Simulation summary

According to DFT-HSE06, CsKCd2AsP (C2/m) has a computed band gap of 0.76 eV.

According to DFT-HSE06, CeAc2UN4 (P2/m) has a computed band gap of 0.00 eV.